PET-OMat, harmonic, at constant volume, on a structure that the potential relaxed and DFT didn't predicts that SrCuS₂O₆ (P2₁, No. 4) has a harmonic heat capacity at 298 K by a learned potential of 176 J/(mol K).
PBEsol+DMFT gives a layered LiMoO₂(10-10) slab (R-3m, No. 166) (8.0 Å thick) a linear specific heat coefficient γ of 5.112 mJ/(mol K²).